Simulation summary

O3 W1 in #130, temperature: 600 by PET-OMAD, anharmonic (SCPH), on a structure that the potential relaxed and DFT didn't => S_vib (600 K, SCPH, MLIP) 135.2 J/(mol K), lowest temperature of dynamical stability from SCPH with an MLIP 230 K, σ^A (600 K, SCPH, MLIP, no zero-point motion) 0.40
N2 O1 Sr3 Zn1 in #123, temperature: 600 by PET-MAD, anharmonic (SCPH), on a structure that the potential relaxed and DFT didn't => S_vib (600 K, SCPH, MLIP) 306.6 J/(mol K), lowest temperature of dynamical stability from SCPH with an MLIP 0.0 K, σ^A (600 K, SCPH, MLIP, no zero-point motion) 0.30